DFT results

crystal & symmetry & theory & result \\
\hline
YScNiRh & F$\bar{4}$3m, cubic & r2SCAN & wavelength at the reflectance minimum 480 nm; R at the reflectance dip 35 % \\
Sn$_4$SO$_7$ & R3, rhombohedral & r2SCAN & lattice parameter a 7.588 Å; unit cell dimension c 8.740 Å; ρ 7.075 g/cm3; mean nearest-neighbour distance 2.119 Å \\
HoCuIn & P$\bar{6}$2m, hexagonal & r2SCAN & hyperbolic bandwidth 0.00 eV; average imaginary part of the interband relative permittivity (800–2500 nm) 34 \\
SmCo9Si4 & I4/mcm & r2SCAN & average Bader charge of Sm 1.67 e; average Bader charge of Co -0.25 e; average Bader charge of Si 0.14 e \\